Calculated properties

We ran r²SCAN+U on NaTl2PuCl6 (P21/c) and found that its electric field gradient V_zz at Na is 0.159 ×10²¹ V/m², its asymmetry parameter η of the Na EFG tensor is 0.44, its modulus of the sodium nuclear quadrupole coupling e²Qq/h is 0.401 MHz, its frequency of the uppermost Na NQR line is 0.207 MHz, its electric field gradient V_zz at Tl is -3.56 ×10²¹ V/m² and its asymmetry parameter η of the Tl EFG tensor is 0.29.
We ran HSE on AlRuNb (P-6m2) and found that its ΔE_f is -0.4 eV/atom.
We ran r²SCAN on a (120)-oriented surface of Al4ThC4 (I4/m) and found that its surface formation energy is 1.6 J m⁻².
When Hf3SiO8 (P-43m) is calculated with r²SCAN (remark: signs depend on the cell's orientation), the ionic contribution to the Pockels coefficient r41 is 1.21 pm/V.
We ran r²SCAN on TaHf3Sc2N6 (C2/m) and found that its volume-normalized absorption cross section of a small nanosphere in water (400–700 nm) is 62 μm²/μm³ and its volume-normalized absorption cross section of a small nanosphere in water (700–1350 nm) is 1.5 μm²/μm³.
When PdMg2O4 (Cmmm) is calculated with r²SCAN, the m_h* (∥ a) is 1.8 m₀, the m_h* (∥ b) is 1.8 m₀ and the m_h* (∥ c) is 2.7 m₀.
We ran r²SCAN with the coupling to phonons on Al5GaTi4 (P4/m) and found that its electronic heat capacity coefficient calculated with r2SCAN, after any correction for spin-orbit interaction is 17.60 mJ/(mol K²).
We ran optB88-vdW on Al2Cu2GeO6 (C2/m) (remark: doubtful: it includes the strain energy of another functional's geometry) and found that its ΔE_f is -2.2 eV/atom.